{"formula": "LaO9Sb3", "sg": "Cmcm", "case": "N on the O site (N_O), at (0, 0.16, 0.62), Wyckoff 8f", "xc": "r2SCAN with HSE06 band edges", "unpaired electrons (charge 0)": 1, "unpaired electrons (charge -1)": 0.00}
{"formula": "Cr2HfS6Sc", "sg": "R3", "xc": "r2SCAN", "log moment slope with log volume": 0.33, "hydrostatic bulk modulus [GPa]": 89.7}
{"formula": "InLi4O6Tc", "sg": "C2", "xc": "r2SCAN shifted to the HSE06 gap", "calculated onset above band gap [eV]": 0.05, "onset of direct absorption at 10 per μm [eV]": 1.69, "efficiency of an ideal solar cell 0.5 μm thick by direct absorption [%]": 23.0}
{"formula": "OSe3Si2", "sg": "C2", "xc": "r2SCAN+D3(BJ)", "mean electronic relative permittivity": 4.797, "long-wavelength refractive index (mean over directions)": 2.190}
{"formula": "PdGa/diamond(110) interface", "xc": "r2SCAN with HSE06 band edges", "remark": "this method failed its lab check", "electron barrier [eV]": 4.15, "hole barrier [eV]": 1.15}
{"formula": "zinc-blende GeSi", "sg": "F-43m", "case": "Na on Ge's site, in the growth that favours it most", "xc": "r2SCAN with HSE06 band edges", "remark": "further charges may be stable", "formation energy with Fermi level at valence band top (charge 0) [eV]": 4.90, "formation energy with Fermi level at valence band top (charge -1) [eV]": 4.93, "formation energy with Fermi level at valence band top (charge -2) [eV]": 5.67, "formation energy with Fermi level at valence band top (charge -3) [eV]": 6.84}
{"formula": "Sc3Y4", "sg": "C2/m", "xc": "r2SCAN", "states at the Fermi level [per eV per atom]": 1.21}
{"formula": "ordered Mg0.25Zn0.75S0.25Te0.75", "sg": "R3m", "xc": "LDA", "calculated smallest direct gap [eV]": 0.631}
{"formula": "Ta4Ti3", "sg": "P6/mmm", "xc": "HSE06", "remark": "without LO-TO splitting", "top optical phonon [cm⁻¹]": 385}
{"formula": "Pd2S2Y7", "sg": "Imm2", "xc": "TM", "density of states within about 0.4 eV of the Fermi level [states/eV per atom]": 0.920}
{"formula": "COSe", "sg": "R3m", "xc": "HSE06+BSE", "binding energy of the lowest direct exciton [eV]": 3.560, "energy of the lowest bright exciton [eV]": 4.077}
{"formula": "C10H10AgN3O5", "sg": "P-1", "xc": "r2SCAN+rVV10", "calculated band gap [eV]": 2.88}
{"formula": "AlFeW", "sg": "I4mm", "xc": "r2SCAN", "unscreened plasma energy of free electrons [eV]": 4.04, "lowest plasmon [eV]": 21.75, "sunlight absorbed by an opaque piece [%]": 47, "daylight through a 10 nm film [%]": 18, "mean interband ε2 from 800 to 2500 nm": 23}
{"formula": "Dion–Jacobson layered perovskite BiCsNb2O7", "xc": "r2SCAN", "mean on site force constant (Cs) [N/m]": 36, "mean on site force constant (Bi) [N/m]": 189, "mean on site force constant (Nb) [N/m]": 541, "mean on site force constant (O) [N/m]": 201}
{"formula": "Al5CuZr2", "sg": "Pbam", "xc": "r2SCAN", "energy of formation [eV per atom]": -0.53}
{"formula": "C2Ta2V (0 1 0) surface", "sg": "C2/m", "case": "terminated by C2Ta2V over C2Ta2V", "xc": "r2SCAN", "surface energy [J/m²]": 2.22}
{"formula": "C18H20N2NiO4", "sg": "P-1", "xc": "r2SCAN+rVV10", "bulk over shear modulus": 2.61, "longitudinal sound speed [km/s]": 3.45, "transverse sound speed [km/s]": 1.74, "mean sound speed [km/s]": 1.95, "Debye temperature [K]": 283, "minimum lattice thermal conductivity [W/(m K)]": 0.92}
{"formula": "O6PbSrTe", "sg": "P-31c", "xc": "r2SCAN", "field gradient Vzz (Te) [×10²¹ V/m²]": 2.34, "field gradient's asymmetry (Te)": 0.00, "field gradient Vzz (O) [×10²¹ V/m²]": 10.2, "field gradient's asymmetry (O)": 0.97, "quadrupole coupling size (O) [MHz]": 6.32, "highest NQR line (O) [MHz]": 1.68}
{"formula": "ordered Ca3Si0.5Ge0.5O", "sg": "Fm-3m", "xc": "LDA", "energy of formation [eV per atom]": -1.75}
{"formula": "C16H24F4CuN2", "sg": "C2", "xc": "TPSSh", "net moment [μB per atom]": 0.02}
{"formula": "BaZn2P2", "sg": "I4/mmm", "case": "electrons", "xc": "HSE06 + spin-orbit coupling", "Seebeck coefficient at 600 K (doping 1e+18 per cm³) [μV/K]": -443, "Seebeck coefficient at 600 K (doping 1e+19 per cm³) [μV/K]": -264, "Seebeck coefficient at 600 K (doping 1e+20 per cm³) [μV/K]": -101}
{"formula": "2H delafossite AgInO2", "xc": "r2SCAN", "mean Bader basin volume (Ag) [Å³]": 21.3, "mean Bader basin volume (In) [Å³]": 11.7, "mean Bader basin volume (O) [Å³]": 13.0}
{"formula": "F6K2Re", "sg": "P42/mnm", "xc": "r2SCAN", "energy of formation [eV per atom]": -2.74}
{"formula": "GaSbTe2Y4", "sg": "P2/m", "xc": "r2SCAN+rVV10", "elastic constant (C44) [GPa]": 53.3, "elastic constant (C55) [GPa]": 50.2, "elastic constant (C66) [GPa]": 37.8, "elastic constant (C15) [GPa]": -15.5, "elastic constant (C25) [GPa]": 21.3, "elastic constant (C35) [GPa]": 0.2}